cubic VMn2Fe (#225) by OFR2 => unit cell volume 180.6 Å³, number of atoms in the cell 16
monoclinic KTcO3 (#11) by DFT (PBEsol) => cell volume V (10 atoms) 209.5 Å³
orthorhombic Cs2AgI3 (#62) by r2SCAN+rVV10 => volume of the unit cell (24 atoms) 1084 Å³, volume per atom 45.17 Å³
tetragonal Zr2PdP3 (#115) by r2SCAN meta-GGA => unit cell volume (Z = 1) 104.0 Å³